DFT results

BaS2 (space group I4/mcm), at 300 K; r²SCAN+rVV10; a-axis phonon thermal conductivity κph: 3.2 W/mK; κph ∥ b: 3.2 W/mK; c-axis lattice thermal conductivity: 3.2 W/mK
cotunnite-type calcium hydride, at 300 kelvin; r2SCAN; lattice contribution to the thermal conductivity along a within one grain of size 100 nm: 9.3 W/mK; b-axis lattice thermal conductivity of a single 100 nm grain: 11 W/mK; c-axis κph within one 100 nm crystallite: 9.0 W/mK
tetragonal yttrium disilicide; MS0; mean density of states in a window of roughly ±0.4 eV centred on EF: 0.420 states/eV per atom
AgAu3 (space group I4/mmm); r2SCAN; maximum ρλ over the transport axes: 9.92 ×10⁻¹⁶ Ω m²